Computed values

We ran a dielectric-dependent hybrid + SOC on the β-Al1.25In0.25Ga0.5O3–β-(AlxGa1−x)2O3 (x = 0.125) heterointerface (substrate: β-Ga2O3(−201)) and found that its conduction band step from β-Al1.25In0.25Ga0.5O3 to β-Al0.25Ga1.75O3 is -0.617 eV, its calculated band gap E_g of β-Al1.25In0.25Ga0.5O3 is 5.958 eV and its calculated band gap E_g of β-Al0.25Ga1.75O3 is 5.247 eV. When the In0.375Al0.5Ga0.125As0.5625P0.4375–Al0.25Ga0.75As0.375P0.625 heterointerface (substrate: GaAs(001)) is calculated with HSE06 + SOC, the conduction band step from In0.375Al0.5Ga0.125As0.5625P0.4375 to Al0.25Ga0.75As0.375P0.625 is -0.0800 eV, the valence band step from Al0.25Ga0.75As0.375P0.625 to In0.375Al0.5Ga0.125As0.5625P0.4375 is -0.0878 eV, the calculated band gap E_g of In0.375Al0.5Ga0.125As0.5625P0.4375 is 1.94 eV and the calculated band gap E_g of Al0.25Ga0.75As0.375P0.625 is 1.78 eV.